- Zr3V2C5 in R-3m, neutral carbon monovacancy (v_C) (next to 6 V), 40-atom supercell: r2SCAN average outward relaxation of the first-neighbor shell around the defect 0.147 Å, largest displacement magnitude among host-lattice atoms 0.151 Å
- RbNaDy2O4 in R-3m: r2SCAN shear modulus G 55 GPa, Young's modulus 138 GPa
- HfTaCo2Ir2Zn2 in P-4m2: r2SCAN log-log slope of magnetic moment versus volume 1.65, modulus of hydrostatic compression 205 GPa
- ErNi5Si3 in Pnma: r2SCAN ΔE_f -0.73 eV atom⁻¹